Simulation summary

Task: estimate the DFT-r2SCAN result for hexagonal W5N6 in P63/mcm.
Answer: dω/dP of the highest-frequency phonon 3.1 cm-1/GPa, Grueneisen coefficient of the highest-lying vibrational mode 1.54, smallest Gruneisen parameter of phonon modes at 50 cm-1 and above 0.74 and K 352 GPa